Computed values

compound & space group & method & result \\
\hline
SrLaZnGa intermetallic & F-43m & r²SCAN & shear modulus of elasticity 26.4 GPa; tensile modulus 65.7 GPa; Poisson's ratio ν 0.24; mass density 5.40 g/cm3; bulk modulus of elasticity 42.6 GPa; universal anisotropic index 0.17 \\
Ni3Pd3S8 (nickel palladium sulfide) & R-3m & r²SCAN & shear modulus of elasticity 30.8 GPa; tensile modulus 85.0 GPa; Poisson's ratio ν 0.38; mass density 5.40 g/cm3; bulk modulus of elasticity 115 GPa; universal anisotropic index 0.06 \\
Sr2Pt4As3 (strontium platinum arsenide) & I-4m2 & r²SCAN & shear modulus of elasticity 24 GPa; tensile modulus 67 GPa \\
Y2MgZn2 intermetallic & Cmmm & r²SCAN & shear modulus of elasticity 32.0 GPa; tensile modulus 80.5 GPa; Poisson's ratio ν 0.26; mass density 4.76 g/cm3; bulk modulus of elasticity 54.5 GPa; universal anisotropic index 0.75 \\
NbP2Se6 & P1 & r2SCAN+rVV10 & shear modulus of elasticity 14.4 GPa; tensile modulus 35.0 GPa; Poisson's ratio ν 0.21; mass density 4.52 g/cm3; bulk modulus of elasticity 17.6 GPa; universal anisotropic index 1.7 \\
In2WO6 (indium tungsten oxide) & Pnnm & r²SCAN & shear modulus of elasticity 47.7 GPa; tensile modulus 127 GPa; Poisson's ratio ν 0.33; mass density 7.05 g/cm3; bulk modulus of elasticity 107 GPa; universal anisotropic index 1.1 \\
NiGaV3Se8 (nickel gallium vanadium selenide) & R3m & r²SCAN & shear modulus of elasticity 33.7 GPa; tensile modulus 85.1 GPa; Poisson's ratio ν 0.26; mass density 5.61 g/cm3; bulk modulus of elasticity 59.2 GPa; universal anisotropic index 0.35 \\
Ba2Sr5Bi3P2 (barium strontium bismuth phosphide) & I4/mmm & r2SCAN+rVV10 & shear modulus of elasticity 17.9 GPa; tensile modulus 45.0 GPa; Poisson's ratio ν 0.25; mass density 4.90 g/cm3; bulk modulus of elasticity 30.6 GPa; universal anisotropic index 1.1 \\